Simulation summary

| compound | space group | system | method | remark | result |
|---|---|---|---|---|---|
| Y1.5Sc4.5WO12 | R-3 | random solid solution | HSE06 | - | computed band gap with SOC 4.62 eV; computed direct band gap 4.85 eV; computed bowing constant of the band gap -0.15 eV |
| BaZnSn | P63/mmc | - | HSE06 | - | computed band gap with SOC 0.00 eV |
| Sr0.1Ba0.9WO4 | I41/a | random alloy | HSE06 | - | computed band gap with SOC 6.26 eV; computed direct band gap 6.35 eV; computed bowing constant of the band gap 0.09 eV |
| Ca0.5Ba0.5F2 | Pnma | random solid solution | HSE06 | The cell didn't keep the structure that is given, since its atoms lie 0.36 Å (rms) from their sites, so its values are those of a distorted form | computed band gap with SOC 8.90 eV |